Computed values

- Ga2PAs [P3m1]: PBE cell volume V 89.05 Å³, number of formula units Z 1, volume per atom 22.26 Å³
- chalcopyrite LiGaTe2: PBEsol conventional cell volume 469.7 Å³, number of formula units Z 4, volume per atom 29.35 Å³
- Ag2Ir2O7 [Fd-3m]: r2SCAN unit-cell volume (Z = 8) 1023 Å³
- Ag3Al4 [R-3m]: r²SCAN+D4 unit cell volume (hexagonal axes, Z = 3) 341.2 Å³
- Y2TeSe [R3m]: PBEsol volume of the unit cell (hexagonal axes) 305.8 Å³, number of atoms in the cell 12, volume per atom 25.48 Å³
- SiB [R3m]: MS-PBEl conventional cell volume (hexagonal axes, 12 atoms) 126.1 Å³
- Fe2PtPdNi4 [Pmmm]: EAM (force field) unit cell volume (Z = 1) 95.24 Å³, volume per atom 11.90 Å³
- scheelite-type NaCeMo2O8 [I-4]: r²SCAN+U unit cell volume 326.4 Å³, number of atoms in the cell 24
- LiLuTl2 [F-43m]: r2SCAN unit cell volume 389.6 Å³, number of formula units Z 4
- Si3C2Sn [P1]: PBEsol unit cell volume 89.88 Å³, number of formula units Z 1, volume per atom 14.98 Å³
- SrPaN2 [R-3m]: r2SCAN cell volume (hexagonal axes) 200.9 Å³, number of atoms in the cell 12
- HfCoNi [Imma]: r2SCAN unit cell volume 162.4 Å³, number of atoms in the cell 12, volume per atom 13.53 Å³
- RbNaH2 [P4/mmm]: PBEsol+D3(BJ) volume of the conventional unit cell 79.42 Å³, number of formula units Z 1
- TaNbMo2Ir4Si4 [Pm]: r2SCAN (remark: doubtful) unit cell volume 174.3 Å³, number of formula units Z 1
- In2AlNAs2 [P3m1]: HSE06 cell volume (Z = 1) 131.7 Å³
- Sr2(O2)F2 [C2/m]: r2SCAN unit cell volume 361.2 Å³, number of atoms in the cell 24
- Fe8Si [I4/mmm]: r2SCAN cell volume 208.8 Å³, number of atoms in the cell 18
- 4H-Au [P63/mmc]: vdW-DF2 volume of the conventional unit cell 82.83 Å³, number of atoms in the cell 4, volume per atom 20.71 Å³
- NaSrCu2P2 [P63/mmc]: r2SCAN unit-cell volume (12 atoms) 237.0 Å³
- Mg2Hg2SSe3 [P3m1]: LDA unit cell volume 206.2 Å³, number of formula units Z 1
- Hf3ZrBN3 [R3m]: r2SCAN unit-cell volume (hexagonal axes) 295.4 Å³, number of formula units Z 3
- SO2Cl2 [Fdd2]: vdW-DF-cx unit cell volume (40 atoms) 850.2 Å³
- Nb3Bi [Pm-3n]: r2SCAN unit cell volume 153.4 Å³, number of atoms in the cell 8, volume per atom 19.18 Å³
- LaAg2Al3 [P6/mmm]: PET-OMAD-S (machine-learned potential) unit cell volume 116.2 Å³, number of formula units Z 1